Simulation summary

| Formula | Space group | Method | Closest Ga–Se contact distance [Å] | Closest Pb–Se contact distance [Å] | Closest Rb–Se contact distance [Å] |
|---|---|---|---|---|---|
| rubidium lead gallium selenide RbPbGaSe<sub>3</sub> | Cmcm | r2SCAN+rVV10 | 2.36 | 3.03 | 3.47 |